* orthorhombic RbV2O4(IO3)3 in Ima2: DFT-HSE06 calculated least direct gap 2.72 eV, calculated band gap with spin-orbit coupling 2.72 eV, calculated least direct gap with spin-orbit coupling 2.72 eV
* orthorhombic CaYIr2Al in Imm2: DFT-r2SCAN field gradient Vzz (Al) 4.99 ×10²¹ V/m², field gradient's asymmetry (Al) 0.46, quadrupole coupling size (Al) 17.7 MHz, highest NQR line (Al) 5.10 MHz
* Fe4Ti2O9 in Cc: HSE06, on the structure from r²SCAN+U electronic permittivity 6.02
* monoclinic Ce2PuBr8 in C2/m: r²SCAN+rVV10 formation energy -2.07 eV per atom
* FeIrAl2 in Fm-3m: DFT-r2SCAN plasma frequency 3.89 eV, rms Fermi velocity 3.52 ×10⁵ m/s, resistivity times mean free path 13.6 ×10⁻¹⁶ Ω m²
* InGaO3 II, -2.25% uniaxial strain along [11-20]: DFT-r2SCAN lowest optical phonon at the zone centre (negative if imaginary) 84.83 cm⁻¹, mean electronic relative permittivity 4.074, long-wavelength refractive index (mean over directions) 2.018
* triclinic Ba2PbO3 (101) in P-1: DFT-r2SCAN surface energy 0.35 J/m²
* monoclinic FeNb3Se10 in Pm: r²SCAN+rVV10 resistivity times mean free path along worst axis 504 ×10⁻¹⁶ Ω m², spin polarisation of current 18 %